First-principles data

CaNbO4 (space group P-1)
functional: r²SCAN
effective hole mass along a direction tilted 38° from the normal to the a–b plane: 2.1 m_e
hole effective mass at 34 degrees from the crystallographic a direction: 22 m_e

o-lithium manganese dioxide
functional: r2SCAN+U
effective mass of holes in the b direction: 0.42 m_e
effective mass of holes in the a direction: 2.3 m_e
hole effective mass along the c axis: 50 m_e

MnTiV₄O₁₂ (space group C2, no. 5)
functional: r2SCAN+U
effective mass of holes in the b direction: 3.7 m_e
effective mass of holes in the a direction: 4.7 m_e

Rb₃Y₂ScSe₆ (space group C2/m, no. 12)
functional: r2SCAN+rVV10
effective mass of holes in the a direction: 0.50 m_e
effective mass of holes in the b direction: 0.51 m_e
out-of-plane hole effective mass (⊥ ab): 3.8 m_e

Sr2CdUO6 (space group P21/c)
functional: r²SCAN
effective mass of holes in the b direction: 1.1 m_e
hole effective mass at 7 degrees from the crystallographic a direction: 1.8 m_e
effective hole mass along a direction tilted 7° from the normal to the a–b plane: 3.0 m_e

LiTl₂MoCl₆ (space group R-3m, no. 166)
functional: r2SCAN+U+rVV10
hole eff. mass (ab plane): 3.6 m_e
hole effective mass along the c axis: 23 m_e

Ac₂CoSnO₆ (space group C2/m, no. 12)
functional: r2SCAN+U
effective mass of holes in the b direction: 0.59 m_e
hole effective mass along the c axis: 0.79 m_e
effective hole mass mh along the reciprocal axis a*: 32 m_e

LuYN₂ (space group R-3m, no. 166)
functional: r²SCAN
hole eff. mass (ab plane): 0.48 m_e
hole effective mass along the c axis: 0.49 m_e

Eu2Be2SiO7 (space group P-421m)
functional: r²SCAN
hole eff. mass (ab plane): 3.5 m_e
hole effective mass along the c axis: 2.9 m_e

CdIn2Po4 (space group I-4)
functional: r2SCAN+rVV10
hole eff. mass (ab plane): 0.36 m_e
hole effective mass along the c axis: 0.47 m_e

CsCu₃S₂ (space group P-3m1, no. 164)
functional: r2SCAN+rVV10
hole eff. mass (ab plane): 0.71 m_e
hole effective mass along the c axis: 2.2 m_e

Cs₃IBr₂ (space group P-3m1, no. 164)
functional: r2SCAN+rVV10
hole eff. mass (ab plane): 4.6 m_e

Li₂Sb(CO₃)(PO₄) (space group P2₁/m, no. 11)
functional: r²SCAN
effective mass of holes in the b direction: 0.66 m_e
effective mass of holes in the a direction: 1.4 m_e

C₆H₈CdN₁₀S₂ (space group P2₁/c, no. 14)
functional: r2SCAN+rVV10
effective mass of holes in the b direction: 3.7 m_e
hole effective mass along the c axis: 4.1 m_e
effective hole mass mh along the reciprocal axis a*: 38 m_e

OsSbS (space group P21/c)
functional: r²SCAN
effective mass of holes in the b direction: 0.63 m_e
hole effective mass at 9 degrees from the crystallographic a direction: 0.94 m_e
effective hole mass along a direction tilted 9° from the normal to the a–b plane: 1.7 m_e

FrScO2 (space group Pna21)
functional: r²SCAN
hole effective mass along the c axis: 2.0 m_e
effective mass of holes in the b direction: 2.7 m_e
effective mass of holes in the a direction: 4.5 m_e

RbKGa₃ (space group I4/mmm, no. 139)
functional: r²SCAN
hole eff. mass (ab plane): 0.97 m_e
hole effective mass along the c axis: 0.94 m_e

LuInI₆ (space group C2, no. 5)
functional: r2SCAN+rVV10
hole effective mass along a direction 3° from [101]: 0.68 m_e
hole effective mass along a direction 3° from [10−1]: 2.3 m_e
effective mass of holes in the b direction: 3.5 m_e

Ba₂CeFe₂O₆ (space group R-3m, no. 166)
functional: r2SCAN+U
hole eff. mass (ab plane): 7.3 m_e
hole effective mass along the c axis: 2.2 m_e

TaV(PO₄)₃ (space group R3c, no. 161)
functional: r2SCAN+U
hole eff. mass (ab plane): 6.0 m_e
hole effective mass along the c axis: 4.7 m_e

C2H6Se2 (space group Fdd2)
functional: r2SCAN+rVV10
effective mass of holes in the b direction: 1.2 m_e
hole effective mass along the c axis: 1.3 m_e
effective mass of holes in the a direction: 40 m_e

PmHoO₂Te (space group P2₁/m, no. 11)
functional: r²SCAN
effective mass of holes in the b direction: 0.23 m_e
hole effective mass along a direction 7° from [101]: 2.2 m_e
hole effective mass along a direction 15° from [10−1]: 11 m_e

cadmium monoantimonide (space group Pbca, no. 61)
functional: r2SCAN+rVV10
hole effective mass along the c axis: 0.13 m_e
effective mass of holes in the a direction: 0.30 m_e
effective mass of holes in the b direction: 0.56 m_e
experiment: hole mass = 0.1 m_e (300 K)

CdAtBr (space group P2₁/m, no. 11)
functional: r2SCAN+rVV10
effective mass of holes in the b direction: 0.24 m_e
hole mass 10° off the c-axis: 1.5 m_e
hole effective mass mh* at 10° from the (100) normal: 8.9 m_e

CrSn₃(PO₄)₆ (space group R3, no. 146)
functional: r²SCAN
hole eff. mass (ab plane): 16 m_e
hole effective mass along the c axis: 4.2 m_e

CH₇N₇O₄ (space group Pc, no. 7)
functional: r2SCAN+rVV10
effective mass of holes in the a direction: 1.5 m_e

BaCr₂O₄ (space group Pmmn, no. 59)
functional: r2SCAN+U
effective mass of holes in the a direction: 2.4 m_e
hole effective mass along the c axis: 20 m_e

KLiZnO₂ (space group C2/m, no. 12)
functional: r²SCAN
effective mass of holes in the b direction: 1.7 m_e
hole effective mass along [10−1]: 1.7 m_e
hole effective mass along a direction 19° from [101]: 8.4 m_e

CZSiS (space group Pc, no. 7)
functional: r²SCAN
effective mass of holes in the b direction: 1.1 m_e
hole effective mass at 9 degrees from the crystallographic a direction: 1.8 m_e
effective hole mass along a direction tilted 9° from the normal to the a–b plane: 2.1 m_e

Fe(SeO₄)F (space group P-1, no. 2)
functional: r2SCAN+U
hole effective mass along a direction 18° from [1−1−1]: 2.5 m_e
hole effective mass along a direction 12° from [110]: 4.7 m_e
hole effective mass along a direction 4° from [01−1]: 13 m_e

C₆H₁₃InO₃ (space group P1, no. 1)
functional: r2SCAN+rVV10
mh* (7° from b): 11 m_e
hole effective mass along a direction 19° from [101]: 30 m_e
hole effective mass along a direction 14° from [10−1]: 36 m_e

C₁₀H₁₀F₆O (space group P-1, no. 2)
functional: r2SCAN+rVV10
hole effective mass along a direction 2° from [1−10]: 6.8 m_e
hole effective mass along a direction 17° from [110]: 43 m_e